Calculated properties

hybrid DFT (HSE06) run on ordered BeBr0.5Cl1.5 (space group C2) finished: cell volume (12 atoms) = 275.6 Å³
DFT (PBEsol) run on Y6HgIn5 (space group Cmmm) finished: unit cell volume (Z = 2) = 608.2 Å³
DFT (r2SCAN) run on dinickel boride (space group C2/m) finished: unit cell volume (Z = 4) = 104.9 Å³
HSEsol run on K2VI3F (space group Immm) finished: volume of the unit cell (Z = 2) = 433.3 Å³, volume per atom = 30.95 Å³
rev-vdW-DF2 run on Hf2Se3TaTe3 (space group P3m1) finished: cell volume V (9 atoms) = 235.0 Å³
DFT (PBE) run on ScYAlN3 (space group P3m1) finished: unit cell volume = 69.46 Å³, number of formula units Z = 1
DFT (PBEsol) run on AuGaNSr2 (space group P4/mmm) finished: unit cell volume (5 atoms) = 109.3 Å³, volume per atom = 21.86 Å³
r2SCAN+rVV10 run on Ca3LaTe6Y2 (space group C2/m) finished: unit cell volume (Z = 2) = 742.6 Å³
r2SCAN+rVV10 run on C6H14N4O8S2 (space group Cc) finished: unit cell volume = 1151 Å³, number of atoms in the cell = 136, volume per atom = 8.460 Å³
MS2 run on B2 yttrium monophosphide finished: conventional cell volume = 41.65 Å³, number of atoms in the cell = 2
PET-OMat-S (machine-learned potential) run on triiron carbide (space group R-3c) finished: unit-cell volume (hexagonal axes, Z = 6) = 241.7 Å³
r2SCAN+D3(BJ)-ATM run on InO6ScZn3 (space group R3m) finished: unit cell volume (hexagonal axes) = 409.2 Å³, number of formula units Z = 3